the relaxation of a second structure type (r2SCAN+rVV10) predicts that zinc blende MgSe has an uncorrected DFT energy gap in the rock-salt (B1) phase of 2.47 eV.